{"compound": "CuIn3I4", "space_group": "I-43m, cubic", "method": "r²SCAN+rVV10", "volumetric mass density [g/cm^3]": 5.58, "decomposition energy (negative if stable) [meV atom⁻¹]": 103, "cohesive energy [eV per atom]": 2.61}
{"compound": "Zr3TiO8", "space_group": "Fmm2, orthorhombic", "method": "r2SCAN", "volumetric mass density [g/cm^3]": 5.62, "cohesive energy [eV per atom]": 7.32}
{"compound": "Ag2Se", "space_group": "Pm-3m", "method": "PBE", "volumetric mass density [g/cm^3]": 2.02, "decomposition energy (negative if stable) [meV atom⁻¹]": 330, "cohesive energy [eV per atom]": 2.32, "measured": "Ag2Se (P212121): density 8 g/cm³, cohesive energy 2.91 eV per atom (heats of formation)"}
{"compound": "BaAgP3O9", "space_group": "P212121", "method": "r²SCAN+rVV10", "volumetric mass density [g/cm^3]": 4.07, "decomposition energy (negative if stable) [meV atom⁻¹]": 6, "cohesive energy [eV per atom]": 5.38}
{"compound": "LiSrGaN2", "space_group": "P3m1, trigonal", "method": "r2SCAN", "volumetric mass density [g/cm^3]": 5.00, "decomposition energy (negative if stable) [meV atom⁻¹]": 90, "cohesive energy [eV per atom]": 3.82, "measured": "LiSrGaN2 (monoclinic): density 4.914 g/cm³ (173 K, calculated from X-ray cell)"}
{"compound": "UAu3Al4", "space_group": "P4/mmm", "method": "r2SCAN", "volumetric mass density [g/cm^3]": 10.05, "decomposition energy (negative if stable) [meV atom⁻¹]": 0, "cohesive energy [eV per atom]": 4.28}
{"compound": "V7Ir9", "space_group": "I4/mmm, tetragonal", "method": "PBE", "volumetric mass density [g/cm^3]": 15.50, "decomposition energy (negative if stable) [meV atom⁻¹]": 36, "cohesive energy [eV per atom]": 6.97, "DOS at EF [per eV per atom]": 0.94}
{"compound": "CeOs4P12", "space_group": "Im-3", "method": "r2SCAN", "volumetric mass density [g/cm^3]": 7.98, "decomposition energy (negative if stable) [meV atom⁻¹]": -22, "cohesive energy [eV per atom]": 5.25}
{"compound": "Cs2TlCeI6", "space_group": "Fm-3m, cubic", "method": "r²SCAN+U", "volumetric mass density [g/cm^3]": 4.20, "decomposition energy (negative if stable) [meV atom⁻¹]": 37}
{"compound": "K2Ag2GeSe4", "space_group": "P2/c", "method": "r²SCAN+rVV10", "volumetric mass density [g/cm^3]": 4.79, "decomposition energy (negative if stable) [meV atom⁻¹]": 7, "cohesive energy [eV per atom]": 3.28, "measured": "K2Ag2GeSe4 (orthorhombic): density 4.56 g/cm³ (X-ray density)"}
{"compound": "LiCaPb", "space_group": "P-6m2", "method": "r2SCAN", "volumetric mass density [g/cm^3]": 5.42, "cohesive energy [eV per atom]": 2.74, "DOS at EF [per eV per atom]": 0.186}
{"compound": "TiFeCo2", "space_group": "P4/mmm, tetragonal", "method": "r2SCAN", "volumetric mass density [g/cm^3]": 7.42, "decomposition energy (negative if stable) [meV atom⁻¹]": 15, "cohesive energy [eV per atom]": 5.00, "DOS at EF [per eV per atom]": 0.35}
{"compound": "L10 TiGa", "space_group": "P4/mmm, tetragonal", "method": "PBEsol", "volumetric mass density [g/cm^3]": 6.458, "mean nearest-neighbour (NN) spacing [Å]": 2.775, "a-axis length [Å]": 2.777, "c lattice constant [Å]": 3.920, "avg. NN distance at the Ga site (12 neighbors) [Å]": 2.776}
{"compound": "SrCaPd2Ge2", "space_group": "P21, monoclinic", "method": "r2SCAN", "volumetric mass density [g/cm^3]": 5.74, "decomposition energy (negative if stable) [meV atom⁻¹]": 44, "cohesive energy [eV per atom]": 4.07, "DOS at EF [per eV per atom]": 0.22}
{"compound": "NaHf2N3", "space_group": "Immm", "method": "r2SCAN", "volumetric mass density [g/cm^3]": 9.80, "cohesive energy [eV per atom]": 6.32}
{"compound": "BiSe", "space_group": "Pnnm", "method": "r²SCAN+rVV10", "volumetric mass density [g/cm^3]": 7.91, "decomposition energy (negative if stable) [meV atom⁻¹]": 109, "cohesive energy [eV per atom]": 2.88, "DOS at EF [per eV per atom]": 0.09, "measured": "BiSe (nevskite, P-3m1): density 8.31 g/cm³ (from X-ray cell)"}
{"compound": "Mg2NiSi", "space_group": "P63/mmc, hexagonal", "method": "PBEsol", "volumetric mass density [g/cm^3]": 3.46, "DOS at EF [per eV per atom]": 0.45}
{"compound": "CuRuO2", "space_group": "R-3m, rhombohedral", "method": "r2SCAN", "volumetric mass density [g/cm^3]": 7.27, "decomposition energy (negative if stable) [meV atom⁻¹]": 141, "cohesive energy [eV per atom]": 4.72, "DOS at EF [per eV per atom]": 0.32}
{"compound": "Rb3Bi3O8", "space_group": "P-3m1, trigonal", "method": "r2SCAN", "volumetric mass density [g/cm^3]": 6.08, "decomposition energy (negative if stable) [meV atom⁻¹]": 117, "cohesive energy [eV per atom]": 3.48}
{"compound": "Mn4PdAu", "space_group": "P4/mmm, tetragonal", "method": "r2SCAN", "volumetric mass density [g/cm^3]": 9.51, "decomposition energy (negative if stable) [meV atom⁻¹]": 16, "cohesive energy [eV per atom]": 3.74, "DOS at EF [per eV per atom]": 0.58}
{"compound": "ScMoC2", "space_group": "P63/mmc", "method": "r2SCAN", "volumetric mass density [g/cm^3]": 6.18, "decomposition energy (negative if stable) [meV atom⁻¹]": 7, "cohesive energy [eV per atom]": 6.67, "DOS at EF [per eV per atom]": 0.71}
{"compound": "Li3SbSe4", "space_group": "P-43m, cubic", "method": "r²SCAN+rVV10", "volumetric mass density [g/cm^3]": 3.12, "decomposition energy (negative if stable) [meV atom⁻¹]": 97, "cohesive energy [eV per atom]": 3.10}
{"compound": "LiHfCuP2", "space_group": "P3m1, trigonal", "method": "LDA", "volumetric mass density [g/cm^3]": 7.03, "DOS at EF [per eV per atom]": 0.11}
{"compound": "ThCo2H6", "space_group": "P6/mmm", "method": "PBEsol", "volumetric mass density [g/cm^3]": 8.59, "DOS at EF [per eV per atom]": 0.28}